{"compound": "ferrous dititanate (FeTi₂O₅)", "space_group": "Cmcm, #63", "method": "HLE16", "remark": "other calculations of this phase find no net moment", "total spin moment [μB/formula unit]": 4.0}
{"compound": "triclinic CuWO4", "space_group": "P-1", "method": "PBE+D3", "remark": "in its own antiferromagnetic order", "magnetic moment per formula unit [μB]": 0.00}
{"compound": "IrNi₅ intermetallic", "space_group": "Cm, #8", "method": "r2SCAN", "total spin moment [μB per formula unit]": 4.28}
{"compound": "Rb₅Np₂F₁₂ (rubidium neptunium fluoride)", "space_group": "C2/m, #12", "method": "r2SCAN", "total magnetic moment [μB/formula unit]": 7.00}
{"compound": "KTe₂ (potassium telluride)", "space_group": "Imm2, #44", "method": "r2SCAN+rVV10", "total magnetic moment per formula unit [μB]": 0.00}
{"compound": "Re₃IrN (rhenium iridium nitride)", "space_group": "P6̄m2, #187", "method": "r2SCAN", "total spin moment [μB/formula unit]": 0.00}
{"compound": "Gd₂CaOS₃", "space_group": "Pnma, #62", "method": "PBE+U", "remark": "another spin order may be lower", "magnetic moment [μB/formula unit]": 14.0}
{"compound": "SnMg₂SiN₄", "space_group": "I4̄2m, #121", "method": "r2SCAN", "total magnetic moment per formula unit [μB]": 0.00}
{"compound": "NiCo₅ intermetallic", "space_group": "P2/m, #10", "method": "HSE06", "remark": "another spin order may be lower", "total magnetic moment per formula unit [μ_B]": 10.82}
{"compound": "Be₂GeSiAs₄", "space_group": "Pc, #7", "method": "r2SCAN+rVV10", "total magnetic moment per formula unit [μB]": 0.00}
{"compound": "VAlAs₂I₂", "space_group": "Amm2, #38", "method": "PBE+D3(BJ)", "magnetic moment [μB per formula unit]": 0.00}
{"compound": "NaRhAs (sodium rhodium arsenide)", "space_group": "P2₁/c, #14", "method": "PBEsol", "magnetic moment [μB per formula unit]": 0.00}
{"compound": "barium carbodiimide (BaCN₂)", "space_group": "R3c, #161", "method": "r2SCAN+rVV10", "total magnetic moment [μB per formula unit]": 0.00}
{"compound": "Nb₂O₁₃Se₄", "space_group": "Pc, #7", "method": "r2SCAN+rVV10", "magnetic moment [μB/formula unit]": 0.00}
{"compound": "Sc₄AsS₄", "space_group": "I4/m, #87", "method": "r2SCAN", "total spin moment [μB/formula unit]": 0.00}
{"compound": "Ir₂CoZn intermetallic", "space_group": "R3m, #160", "method": "PBEsol", "total magnetic moment per formula unit [μB]": 2.13}
{"compound": "AgVTiO₄ (silver vanadium titanium oxide)", "space_group": "Cmcm, #63", "method": "r2SCAN", "magnetic moment per formula unit [μB]": 0.00}
{"compound": "post-perovskite calcium iridate", "method": "LAK", "remark": "in its own antiferromagnetic order", "magnetic moment [μB/formula unit]": 0.00}
{"compound": "TaSrCs₂O₄F", "space_group": "P4/nmm, #129", "method": "r2SCAN", "total magnetic moment per formula unit [μ_B]": 0.00}
{"compound": "sodium aluminum dioxide (NaAlO₂)", "space_group": "P6₃/mmc, #194", "method": "r2SCAN", "magnetic moment [μB per formula unit]": 0.00}
{"compound": "CaEuPb intermetallic", "space_group": "Pnma, #62", "method": "r2SCAN", "magnetic moment [μB per formula unit]": 0.00}
{"compound": "InAl3Te6", "space_group": "P1", "method": "r2SCAN+rVV10", "total spin moment per formula unit [μB]": 0.00}
{"compound": "cesium magnesium triiodide (CsMgI₃)", "space_group": "P6₃/mmc, #194", "method": "r2SCAN+rVV10", "net magnetic moment [μB per formula unit]": 0.00}
{"compound": "C₂₂H₂₄CoN₄O₈", "space_group": "P1̄, #2", "method": "r2SCAN+rVV10", "net magnetic moment [μB per formula unit]": 3.00}
{"compound": "Co₂PtPdNi₄ intermetallic", "space_group": "Pmm2, #25", "method": "LDA", "remark": "another spin order may be lower", "magnetic moment [μB per formula unit]": 6.92}
{"compound": "InSc₃Cu₄Ba₆O₁₀S₄", "space_group": "Amm2, #38", "method": "r2SCAN", "magnetic moment [μB per formula unit]": 0.00}
{"compound": "LiB₂F₇", "space_group": "P2₁, #4", "method": "PBE", "net moment per formula unit [μB]": 0.00}
{"compound": "UPtGe", "space_group": "Pnma", "method": "r2SCAN", "net magnetic moment [μB per formula unit]": 0.00}
{"compound": "TiCo2Al2", "space_group": "I4/mmm", "method": "PBEsol", "remark": "another spin order may be lower", "total spin moment [μB per formula unit]": 2.51}
{"compound": "NaMn₂FeO₆ (sodium manganese iron oxide)", "space_group": "Cm, #8", "method": "PBE", "magnetic moment [μB/formula unit]": 3.0}
{"compound": "Ba4CaYW4N12", "space_group": "Cmmm", "method": "r2SCAN", "magnetic moment [μB/formula unit]": 0.00}
{"compound": "PtGaSi₂ (platinum gallium silicide)", "space_group": "P3̄m1, #164", "method": "r2SCAN", "total magnetic moment per formula unit [μ_B]": 0.00}